First-principles data

tetragonal LaNpO₂Cl₂ [No. 99]
functional: r2SCAN+U
magnetic moment per atom: 0.67 μ_B/atom

Y16VMo15O48 [P-1]
functional: r2SCAN+U
magnetic moment per atom: 0.01 μ_B/atom

Au2SbO3 [P-31m]
functional: r2SCAN+rVV10
magnetic moment per atom: 0.00 μ_B/atom

TiCr2MnO8 [Cm]
functional: r²SCAN
magnetic moment per atom: 0.58 μ_B/atom